Simulation summary

HfTi<sub>2</sub>O<sub>6</sub>(103) surface [I4<sub>1</sub>/amd] | r2SCAN+rVV10 | adsorption energy of H<sub>2</sub>O calculated with this run's functional: -1.22 eV